| Crystal | Space group | Case | Method | Result |
|---|---|---|---|---|
| Al1 Ge4 La2 Pd3 | P$\bar{4}$m2 | - | DFT (r2SCAN) | mean interband ε″ (800–2500 nm) 25 |
| CaRh6In5 | Cmmm | - | DFT (r2SCAN) | modulus of elasticity in shear 68.8 GPa; Young's modulus of elasticity 179 GPa; ν 0.30; ρ 10.1 g/cm3; bulk modulus of elasticity 150 GPa; universal anisotropic index 0.18 |
| Mg1 Pd1 Pt6 | P4/mmm | - | DFT (r2SCAN) | maximum ρλ over the transport axes 8.45 ×10⁻¹⁶ Ω m² |
| C5 Si2 Ta2 Ti1 | P3m1 | (11$\bar{2}$0)-plane biaxial strain: -4.5% | r²SCAN+rVV10+SOC | N(E) within ~0.2 eV of E$_{F}$ 0.213 states/eV per atom |